Calculated properties

trigonal AcMn2O6 in #162 | r²SCAN, with independent particles | film's extinction coefficient k at 365 nm 0.67 | film's refractive index n at 365 nm 3.04
tetragonal B2Fe5Ge in #140 | r²SCAN, with independent particles | film's extinction coefficient k at 365 nm 2.30 | film's refractive index n at 365 nm 2.48
ullmannite-type BiIrS | r²SCAN with the gap of HSE06, with independent particles | film's extinction coefficient k at 365 nm 2.34 | film's refractive index n at 365 nm 3.71
tetragonal HV2 in #136 | r²SCAN, with independent particles | film's extinction coefficient k at 365 nm 3.91 | film's refractive index n at 365 nm 3.04